Computed values

NiV2O6 (C2/c); r2SCAN+U; net magnetization: 0.20 T
La3PdSi2 (Pnma); r2SCAN; net magnetization: 0.068 T; spin polarization of the density of states at the Fermi level: 73 %
Ba4Sc3UO12 (Im-3m); r2SCAN; net magnetization: 0.039 T; spin polarization of the density of states at the Fermi level: -100 %
Fe3CrSb2(PO4)6 (R3); r2SCAN+U; net magnetization: 0.050 T
BaCa4Mg (P4/mmm); r2SCAN; net magnetization: 0.001 T; spin polarization of the density of states at the Fermi level: 25 %
ScMnRuSi2 (I-4m2); r2SCAN; net magnetization: 0.43 T; spin polarization of the density of states at the Fermi level: 44 %
ordered Hf0.25Zr0.75Fe2 (R3m); r2SCAN; net magnetization: 0.94 T; spin polarization of the density of states at the Fermi level: 2 %
NbMn4Ni15 (P4/mmm); r2SCAN; net magnetization: 1.13 T; spin polarization of the density of states at the Fermi level: -36 %
Mn (P6_3/mmc); r2SCAN; net magnetization: 0.40 T; spin polarization of the density of states at the Fermi level: 2 %
Chevrel-phase CeMo6Se8; r2SCAN; net magnetization: 0.018 T; spin polarization of the density of states at the Fermi level: 4 %
ScMn2 (Cmcm); r2SCAN; net magnetization: 0.013 T; spin polarization of the density of states at the Fermi level: 25 %
Tl2Fe2O7 (R-3m); r2SCAN+U; net magnetization: 0.74 T; spin polarization of the density of states at the Fermi level: 93 %